DFT results

Q: What does the study of doping limits (r2SCAN, against HSE06's band edges) give for orthorhombic Cd8SnSi3O16 (space group C222, orthorhombic)?
A: The n-type pinning energy below the CBM is -0.94 eV.

Q: What does the study of doping limits (r2SCAN+rVV10, against HSE06's band edges) give for HgCd3Se4 (space group Pmn21)?
A: The n-type pinning energy below the CBM is -0.526 eV.

Q: What does the study of doping limits (r2SCAN, against HSE06's band edges) give for Ga3AlP4 (space group P-43m)?
A: The n-type pinning energy below the CBM is -0.29 eV and the p-type Fermi level limit above Ev is -0.38 eV.

Q: What does the study of doping limits (r2SCAN, against HSE06's band edges) give for tetragonal Mg2CdZn2S5 (space group I-4m2, tetragonal)?
A: The n-type pinning energy below the CBM is -0.06 eV, the p-type Fermi level limit above Ev is 0.16 eV and the larger of the doping-limit offsets EC − E_lim(n) and E_lim(p) − EV is 0.16 eV.